Calculated properties

compound  symmetry  functional  remark  magnetic moment per formula unit [μB]
Mg13Cd4Al12  I-43m, cubic  r2SCAN  -  0.00
Be2BPN4  Pmn21, orthorhombic  r2SCAN  -  0.00
SrTi2HfO6  P-6m2, hexagonal  r2SCAN  doubtful: the run may have ended in a false, metastable or unconverged electronic or spin state; another spin order may be lower  1.76
TiVO4  I-4m2, tetragonal  LDA  -  0.93
GaIrSe3  Pnma, orthorhombic  r2SCAN+rVV10  -  0.00
Ba5In3HfNb3O18  C2/m  r2SCAN  -  0.00
Tb2Ni2Ir2As3  I-4m2, tetragonal  r2SCAN  4f moments left out  0.00
Ga2(CN2)3  R-3c, rhombohedral  r2SCAN+rVV10  -  0.00
WPt2  Immm, orthorhombic  r2SCAN  -  0.00
GdRhSi3  I4mm, tetragonal  r2SCAN  -  0.00
Li7BaZn  P4/mmm  r2SCAN  -  0.00
HfVGe2  P4/mmm, tetragonal  PBE  not the ground state  0.90